La$_{6}$Ga$_{11}$TaO$_{28}$ in C2 / r2SCAN meta-GGA / r2SCAN electronic dielectric constant 3.88
C$_{4}$O$_{2}$S$_{4}$ in P2$_{1}$/c / r2SCAN meta-GGA / r2SCAN electronic dielectric constant 3.53
Cs2LiNbS4 in Fddd / r2SCAN meta-GGA / r2SCAN electronic dielectric constant 3.51
TiSnO$_{4}$ in Cmm2 / r2SCAN meta-GGA / r2SCAN electronic dielectric constant 5.06
lanthanum orthoantimonate in P2$_{1}$/c / r2SCAN meta-GGA / r2SCAN electronic dielectric constant 4.19
Li$_{5}$InSe$_{4}$ in Pmmn / r2SCAN meta-GGA / r2SCAN electronic dielectric constant 4.40
BaZn2Si2O7 in Cmcm / r2SCAN meta-GGA / r2SCAN electronic dielectric constant 2.88
Mg$_{4}$Se$_{3}$S in R3m / r2SCAN meta-GGA / r2SCAN electronic dielectric constant 4.14
YAlGeO5 in Pbam / r2SCAN meta-GGA / r2SCAN electronic dielectric constant 3.61
Cd2GaF7 in Pnma / r2SCAN meta-GGA / r2SCAN electronic dielectric constant 2.42
SmBiS$_{3}$ in Pnma / r2SCAN meta-GGA / r2SCAN electronic dielectric constant 8.93
Cs$_{3}$KRe$_{2}$N$_{6}$ in C2/m / r2SCAN meta-GGA / r2SCAN electronic dielectric constant 4.29
lead bismuth niobate in Cmc2$_{1}$ / r2SCAN meta-GGA / r2SCAN electronic dielectric constant 5.83
ZnBe$_{2}$Se$_{3}$ in Cc / r2SCAN meta-GGA / r2SCAN electronic dielectric constant 5.86
P-phase sodium niobate / r2SCAN meta-GGA / r2SCAN electronic dielectric constant 4.93
geikielite (MgTiO3) in R-3 / r2SCAN meta-GGA / r2SCAN electronic dielectric constant 4.36
CuAu$_{2}$TaTe$_{4}$ in P$\bar{4}$2m / r2SCAN meta-GGA / r2SCAN electronic dielectric constant 9.47